Calculated properties

monoclinic praseodymium scandium borate, at a temperature of 300 K; r2SCAN; κ<sub>lat</sub> (a axis): 3.3 W/(m·K); κ<sub>L</sub> along b: 3.8 W/(m·K); κ<sub>L</sub> along c: 2.4 W/(m·K)
GaRhFeTi (space group F-43m, #216), at a temperature of 600 K; r2SCAN; κ<sub>ph</sub>: 9.5 W/(m·K); κ<sub>lat</sub> without phonon-isotope scattering: 9.8 W/(m·K); polycrystalline lattice thermal conductivity (100 nm grain size): 7.6 W/(m·K); thermal diffusivity α (lattice only): 3.1 mm²/s; C<sub>V</sub>: 3.09 MJ/(m³ K); heat-capacity-weighted anharmonic linewidth-to-frequency ratio in percent: 0.73
AlCuCa<sub>2</sub>O<sub>5</sub> (space group Ima2, #46), at a temperature of 300 K; r2SCAN; κ<sub>lat</sub> (a axis): 3.4 W/(m·K); κ<sub>L</sub> along b: 4.7 W/(m·K); κ<sub>L</sub> along c: 4.9 W/(m·K)
molybdenum sulfide selenide (space group P-3m1, #164), at a temperature of 600 K; r2SCAN+rVV10; κ<sub>ph</sub>: 22 W/(m·K); κ<sub>lat</sub> without phonon-isotope scattering: 23 W/(m·K); polycrystalline lattice thermal conductivity (100 nm grain size): 13 W/(m·K); thermal diffusivity α (lattice only): 11 mm²/s; C<sub>V</sub>: 2.05 MJ/(m³ K); heat-capacity-weighted anharmonic linewidth-to-frequency ratio in percent: 0.58
Ca<sub>3</sub>BaTe<sub>4</sub> (space group P6<sub>3</sub>/mmc, #194), at a temperature of 600 K; r2SCAN+rVV10; κ<sub>lat</sub> (a axis): 1.6 W/(m·K); κ<sub>L</sub> along b: 1.6 W/(m·K); κ<sub>L</sub> along c: 1.7 W/(m·K)
V<sub>3</sub>B<sub>2</sub> (space group P4/mbm, #127), at a temperature of 600 K; r2SCAN (remark: metallic, and in good metals electrons carry most of the heat; by r2SCAN, their part is 75 W/(m K) at 300 K; the lattice part leaves out scattering by electrons, so may be too high); κ<sub>lat</sub> (a axis): 49 W/(m·K); κ<sub>L</sub> along b: 49 W/(m·K); κ<sub>L</sub> along c: 55 W/(m·K)
CaGeSeO<sub>6</sub> (space group P312, #149), at a temperature of 300 K; r2SCAN; κ<sub>lat</sub> (a axis): 17 W/(m·K); κ<sub>L</sub> along b: 17 W/(m·K); κ<sub>L</sub> along c: 6.9 W/(m·K)
PtY<sub>6</sub>O<sub>12</sub> (space group R-3, #148), at a temperature of 600 K; r2SCAN; κ<sub>lat</sub> (a axis): 2.2 W/(m·K); κ<sub>L</sub> along b: 2.2 W/(m·K); κ<sub>L</sub> along c: 2.5 W/(m·K)
Ir<sub>7</sub>Ta (space group Fm-3m, #225), at a temperature of 600 K; r2SCAN (remark: metallic, and in good metals electrons carry most of the heat; by r2SCAN, their part is 66 W/(m K) at 300 K; the lattice part leaves out scattering by electrons, so may be too high); κ<sub>ph</sub>: 8.8 W/(m·K); κ<sub>lat</sub> without phonon-isotope scattering: 8.8 W/(m·K); polycrystalline lattice thermal conductivity (100 nm grain size): 7.1 W/(m·K); thermal diffusivity α (lattice only): 3.1 mm²/s; C<sub>V</sub>: 2.82 MJ/(m³ K); heat-capacity-weighted anharmonic linewidth-to-frequency ratio in percent: 0.72
Ca2FeN2 (space group C2/m), at 300 K; r2SCAN; κ<sub>ph</sub>: 9.8 W/(m·K); κ<sub>lat</sub> without phonon-isotope scattering: 9.9 W/(m·K); polycrystalline lattice thermal conductivity (100 nm grain size): 6.2 W/(m·K); thermal diffusivity α (lattice only): 4.5 mm²/s; C<sub>V</sub>: 2.18 MJ/(m³ K); heat-capacity-weighted anharmonic linewidth-to-frequency ratio in percent: 1.4
barium pyroborate (space group P-1, #2), at a temperature of 300 K; r2SCAN; κ<sub>ph</sub>: 1.4 W/(m·K); κ<sub>lat</sub> without phonon-isotope scattering: 1.4 W/(m·K); polycrystalline lattice thermal conductivity (100 nm grain size): 1.2 W/(m·K); thermal diffusivity α (lattice only): 0.80 mm²/s; C<sub>V</sub>: 1.78 MJ/(m³ K); heat-capacity-weighted anharmonic linewidth-to-frequency ratio in percent: 5.9